Calculated properties

* rock-salt CsBr: r2SCAN+rVV10 number of electrons in occupied 5p states per Cs atom 6.0, occupied Cs 5p band centre relative to the VBM -6.22 eV, number of electrons in occupied 4p states per Br atom 5.8, occupied Br 4p band centre relative to the VBM -0.26 eV
* marcasite CrSb2: vdW-DF-cx spin contribution to the Cr magnetic moment 2.54 μB [measured: ordered moment 1.94 μB (marcasite/loellingite type, for Cr, 4 K, neutron diffraction)]
* InBiS2 (space group #12), at 4 GPa: DFT (PBEsol) electronic density of states near the Fermi level (within about 0.4 eV) 0.127 states/eV per atom, highest Gamma-point phonon wavenumber of the calculated cell 348.4 cm^-1
* IrPtNiGa (space group #129): hybrid DFT (HSE06) (remark: doubtful; without LO-TO splitting) highest Γ-point phonon frequency 256 cm^-1